a-B₁₀Co₆Fe₈₄ was studied in r²SCAN (remark: a learned potential made the glass), where its vibrational entropy at 300 K equals 3.33 k_B per atom and its zero-point energy equals 42.0 meV/atom.